Computed values

## CuCa2O3 [Immm, #71]
r2SCAN+rVV10 results
volume of the conventional unit cell: 147.2 Å³
number of formula units Z: 2